DFT results

NaLiCa2I6 [R3] | PET-OMat-S (machine-learned potential) | lowest ω<sub>opt</sub>(Γ) (< 0 if imaginary) 36.56 cm^-1
Cd<sub>2</sub>Hg<sub>2</sub>SeTe<sub>3</sub> [P3m1] | Stillinger-Weber (force field) | lowest ω<sub>opt</sub>(Γ) (< 0 if imaginary) 29.60 cm^-1
Si<sub>5</sub>C<sub>3</sub> [R3m], +2% [0001] uniaxial strain, lateral dimensions fixed | GGA-PBEsol | lowest ω<sub>opt</sub>(Γ) (< 0 if imaginary) 85.40 cm^-1
rutile VO2 [P42/mnm], +1.5% biaxial strain in the (110) plane, other dimensions held | GGA-PBEsol | lowest ω<sub>opt</sub>(Γ) (< 0 if imaginary) -278.3 cm^-1